{"formula": "CuHf2Sb3", "sg": "P-4m2", "xc": "DFT-PBEsol", "remark": "without LO-TO splitting", "highest Γ-point phonon frequency [cm-1]": 176}
{"formula": "Pd5ZnSe", "sg": "No. 123", "case": "hole transport", "xc": "HSE06 + spin-orbit coupling", "Seebeck coefficient at 300 K and a carrier concentration of 1e+18 cm⁻³ [μV K⁻¹]": 12, "Seebeck coefficient at 300 K and a carrier concentration of 1e+19 cm⁻³ [μV K⁻¹]": 12, "Seebeck coefficient at 300 K and a carrier concentration of 1e+20 cm⁻³ [μV K⁻¹]": 12, "Seebeck coefficient at 300 K and a carrier concentration of 1e+21 cm⁻³ [μV K⁻¹]": 12}
{"formula": "Hf2NbSn", "sg": "No. 123", "xc": "DFT-r2SCAN", "density of states at the Fermi level with spin-orbit coupling [per eV per atom]": 0.61}
{"formula": "Cu2NiTi3S8", "sg": "No. 166", "xc": "DFT-r2SCAN", "bulk/shear modulus ratio": 2.51, "P-wave velocity V_P [km s⁻¹]": 6.11, "transverse speed of sound [km s⁻¹]": 3.12, "average speed of sound [km s⁻¹]": 3.49, "θ_D [K]": 400, "lower limit of lattice thermal conductivity [W/(m·K)]": 1.0}
{"formula": "Cs4VTe4", "sg": "No. 137", "xc": "r²SCAN+rVV10", "magnetic moment per atom [μ_B/atom]": 0.1}
{"formula": "ordered Hf2TiSi0.5Ge1.5", "sg": "No. 38", "case": "+1.2% axial strain in the [100] direction", "xc": "DFT-r2SCAN", "longest Ge bond length in the first coordination shell [Å]": 2.848, "average transverse strain [%]": -0.323}
{"formula": "K2NaInBr4", "sg": "No. 10", "xc": "r²SCAN+rVV10", "hull distance [meV per atom]": 42, "cohesive energy of the solid [eV per atom]": 3.03, "mass per unit volume [g cm⁻³]": 3.37}
{"formula": "Na4MgGe2S6", "sg": "No. 5", "xc": "DFT-r2SCAN", "effective electron mass at 7° to the [101] direction [m_e]": 0.70, "electron effective mass along the b axis [m_e]": 0.73, "effective electron mass at 2° to the [10−1] direction [m_e]": 7.0}